First-principles data

r2SCAN predicts that HfMo2 in Fd-3m has a frequency of the most intense Raman mode of 141 1/cm.
r2SCAN gives CaCu$_2$SnS$_4$ in I$\bar{4}$2m, tetragonal a frequency of the most intense Raman mode of 328 1/cm, a percent of the area under the Raman spectrum due to the strongest band of 50, a Raman scattering efficiency of the most intense mode of 16000 ×10⁻⁹ per cm per sr, a Raman efficiency (total) of 32000 ×10⁻⁹ per cm per sr and an average electronic contribution to the dielectric constant of 7.09.
r2SCAN+rVV10 and r2SCAN gives BaGa$_2$Te$_2$Se$_2$ in Cccm, orthorhombic a frequency of the most intense Raman mode of 174 1/cm, a percent of the area under the Raman spectrum due to the strongest band of 35, a Raman scattering efficiency of the most intense mode of 5500 ×10⁻⁹ per cm per sr, a Raman efficiency (total) of 16000 ×10⁻⁹ per cm per sr and an average electronic contribution to the dielectric constant of 6.45.
r2SCAN gives SrCaZn$_2$F$_8$ in I$\bar{4}$, tetragonal a frequency of the most intense Raman mode of 479 1/cm, a percent of the area under the Raman spectrum due to the strongest band of 27, a Raman scattering efficiency of the most intense mode of 11 ×10⁻⁹ per cm per sr, a Raman efficiency (total) of 41 ×10⁻⁹ per cm per sr and an average electronic contribution to the dielectric constant of 2.25.